First-principles data

NiAs₂O₆ (space group P3̄1m) by r2SCAN meta-GGA → unit cell volume 87.39 Å³, number of atoms in the cell 9
Bi2OSe2 (space group Cmc21) by DFT-LDA → unit cell volume 465.0 Å³, number of atoms in the cell 20